{"compound": "stannite Cu2CdSiTe4", "space_group": "I-42m", "system": "electrons", "method": "r2SCAN+SOC", "remark": "The undoped crystal's own electrons and holes change the coefficient by 10 μV/K or more up to 10¹⁹ per cm³ at 900 K, and the second set's often at heavier doping and lower temperature too. Those values hang on the gap, and on giving electrons and holes the same relaxation time. r2SCAN usually makes a gap too narrow. HSE06 gives these bands a gap of 1.10 eV", "highest power factor over relaxation time (300 K) [×10¹⁰ W/(m K² s)]": 5.1, "highest power factor over relaxation time (600 K) [×10¹⁰ W/(m K² s)]": 14, "highest power factor over relaxation time (900 K) [×10¹⁰ W/(m K² s)]": 24}
{"compound": "spinel MgRh2O4", "space_group": "Fd-3m", "system": "electrons", "method": "r2SCAN+SOC", "highest power factor over relaxation time (300 K) [×10¹⁰ W/(m K² s)]": 20, "highest power factor over relaxation time (600 K) [×10¹⁰ W/(m K² s)]": 51, "highest power factor over relaxation time (900 K) [×10¹⁰ W/(m K² s)]": 83}
{"compound": "ClNSr₂", "space_group": "R-3m", "system": "electrons as charge carriers", "method": "r2SCAN+SOC", "highest power factor over relaxation time (300 K) [×10¹⁰ W/(m K² s)]": 11, "highest power factor over relaxation time (600 K) [×10¹⁰ W/(m K² s)]": 31, "highest power factor over relaxation time (900 K) [×10¹⁰ W/(m K² s)]": 58}
{"compound": "Y2SnSe4", "space_group": "C2/m", "system": "electrons", "method": "HSE06+SOC", "highest power factor over relaxation time (300 K) [×10¹⁰ W/(m K² s)]": 15, "highest power factor over relaxation time (600 K) [×10¹⁰ W/(m K² s)]": 37, "highest power factor over relaxation time (900 K) [×10¹⁰ W/(m K² s)]": 58}
{"compound": "ordered MgTe₀.₂Se₀.₈", "space_group": "I-4m2", "system": "electrons as charge carriers", "method": "r2SCAN+SOC", "highest power factor over relaxation time (with a coefficient of at least 100 microvolt per K, 900 K) [×10¹⁰ W/(m K² s)]": 8.8}
{"compound": "O₉Sc₄Sr₃", "space_group": "R3", "system": "electrons as charge carriers", "method": "r2SCAN+SOC", "highest power factor over relaxation time (300 K) [×10¹⁰ W/(m K² s)]": 14, "highest power factor over relaxation time (600 K) [×10¹⁰ W/(m K² s)]": 16, "highest power factor over relaxation time (900 K) [×10¹⁰ W/(m K² s)]": 14}
{"compound": "Ga₂O₆Sr₃", "space_group": "I4/mmm", "system": "p-type transport", "method": "HSE06+SOC", "highest power factor over relaxation time (300 K) [×10¹⁰ W/(m K² s)]": 7.1, "highest power factor over relaxation time (600 K) [×10¹⁰ W/(m K² s)]": 25, "highest power factor over relaxation time (900 K) [×10¹⁰ W/(m K² s)]": 48}
{"compound": "Ba3SrCa2Te6", "space_group": "C2/m", "system": "electrons", "method": "r2SCAN+SOC", "highest power factor over relaxation time (300 K) [×10¹⁰ W/(m K² s)]": 10, "highest power factor over relaxation time (600 K) [×10¹⁰ W/(m K² s)]": 28, "highest power factor over relaxation time (900 K) [×10¹⁰ W/(m K² s)]": 48}